First-principles data

Formula, Space group, Functional, Electron effective mass m* [m0]
Ac2IrO6, P21/c, r²SCAN, 3.30